Simulation summary

B2Al2N3P in Pmm2 by PET-OMAD-S (machine-learned potential) => unit-cell volume (8 atoms) 76.30 Å³
HfSnSe4 in Cmmm by GGA-PBEsol => conventional cell volume (12 atoms) 321.8 Å³
zircon lutetium orthovanadate by MS-B86bl => conventional cell volume (24 atoms) 314.9 Å³, volume per atom 13.12 Å³
Sr6La3Cu3Ti3O20 in Cm by r2SCAN meta-GGA => cell volume 912.8 Å³, number of formula units Z 2, volume per atom 13.04 Å³
YInSSe in R3m by GGA-PBEsol => unit cell volume (hexagonal axes) 312.9 Å³, number of formula units Z 3
MoMn2AlB4 in Pmmm by GGA-PBEsol => conventional cell volume 71.95 Å³, number of formula units Z 1
TiAlC2 in P4/mmm by HISS+SOC => unit cell volume (Z = 1) 39.12 Å³
Cr2FeAl in Pmmm by PET-OMat-S (machine-learned potential) => cell volume 48.25 Å³, number of atoms in the cell 4, volume per atom 12.06 Å³
InBNP in P3m1 by PET-MAD-S 1.6 (machine-learned potential) => cell volume V (4 atoms) 55.41 Å³, volume per atom 13.85 Å³
WPt3Te8 in Imm2 by optB88-vdW => unit cell volume (Z = 2) 679.1 Å³
Rh5RuAl6 in Cmmm by DFT-LDA => unit-cell volume 309.1 Å³, number of atoms in the cell 24
MgAgSn2 in P4/mmm by GGA-PBEsol => cell volume 87.80 Å³, number of formula units Z 1
Ga2SeS in P-6m2 by r2SCAN+rVV10 => unit-cell volume 184.1 Å³, number of formula units Z 2
Hf3NiRh2InAl2 in Amm2 by r2SCAN meta-GGA => unit cell volume 304.4 Å³, number of formula units Z 2
Sc3ZrN3 in I-43m by r2SCAN meta-GGA => unit cell volume (Z = 8) 747.0 Å³
LaRhSi3 in I4mm by MACE-MPA-0 (machine-learned potential) => unit cell volume 182.9 Å³, number of atoms in the cell 10